ordered Ta1.5Nb0.5Ru [Pm, #6] was studied in MACE-MPA-0 (machine-learned potential), where its conventional cell volume (6 atoms) equals 99.73 Å³.
Ag2P2S6Zn [C2/c, #15] was studied in HSE06+D3, where its volume of the unit cell equals 1725 Å³, its number of formula units Z equals 8 and its volume per atom equals 19.60 Å³.
Within r²SCAN, Mg3O4Zn [Pmmm, #47] is found to have a unit cell volume of 74.99 Å³ and a number of formula units Z of 1.
Na2TiGeO5 [P4/nmm] was studied in PBE, where its unit cell volume (18 atoms) equals 236.3 Å³ and its volume per atom equals 13.13 Å³.
Within HSE06+D3(BJ), In3Te4 [R-3m] is found to have a unit-cell volume (hexagonal axes, Z = 3) of 609.6 Å³ and a volume per atom of 29.03 Å³.
Within PBEsol, zinc blende InN is found to have a unit cell volume of 124.0 Å³ and a number of atoms in the cell of 8.
Fe4NiPd2Rh [P4/mmm, #123] was studied in MACE-MPA-0 (machine-learned potential), where its unit cell volume equals 106.7 Å³ and its number of formula units Z equals 1.
CdCN2 [R-3m] was studied in HSE06, where its volume of the unit cell (hexagonal axes, 12 atoms) equals 160.0 Å³.
C15 LaPt2 [Fd-3m] was studied in BLYP, where its cell volume (Z = 8) equals 517.4 Å³.
BrPZn2 [P-6m2, #187] was studied in r²SCAN, where its unit cell volume equals 87.72 Å³ and its number of formula units Z equals 1.
BaO3Sn [R-3c, #167] was studied in r²SCAN, where its unit-cell volume (hexagonal axes, Z = 6) equals 422.9 Å³ and its volume per atom equals 14.10 Å³.
LaZrO2 [P-4m2] was studied in r²SCAN, where its unit cell volume equals 290.4 Å³ and its number of formula units Z equals 4.
SSeZr [P6_3mc, #186] was studied in PBE+D3(BJ), where its conventional cell volume equals 137.7 Å³ and its number of atoms in the cell equals 6.
Ag2As6PbSn3 [P1, #1] was studied in MACE-MPA-0 (machine-learned potential), where its conventional cell volume equals 348.4 Å³ and its number of formula units Z equals 1.
Cl3Mg3P [Pm-3m, #221] was studied in PBEsol, where its cell volume (7 atoms) equals 139.9 Å³.
Within PBEsol, InPd [P2_13, #198] is found to have a unit cell volume (Z = 4) of 140.0 Å³.